Calculated properties

Formula & Symmetry & Case & Theory & Result \\
\hline
monoclinic BaPdIn & C2/m & - & r2SCAN & lattice constant a 12.63 Å; lattice constant b 4.737 Å; lattice constant c 5.977 Å; density 6.761 g/cm³; mean distance to the nearest neighbour 2.825 Å; β of the conventional cell 100.0 ° \\
triclinic SnPbCl2I2 & P-1 & - & rVV10 & lattice constant a 6.314 Å; lattice constant b 9.009 Å; lattice constant c 9.302 Å; density 5.065 g/cm³; mean distance to the nearest neighbour 2.937 Å \\
Cd8Se3Te5 & Cm & Mn substituting for Cd (site 5 of 5), 1 in 16 & HSE06 & lattice constant a 9.044 Å; lattice constant b 18.08 Å; lattice constant c 7.823 Å; mean distance from the doped site to its 4 nearest neighbours 2.715 Å; change in volume per atom -0.560 % \\
hexagonal Nb2MoN3 & P-6m2 & - & r2SCAN & lattice constant a 2.949 Å; lattice constant c 16.65 Å \\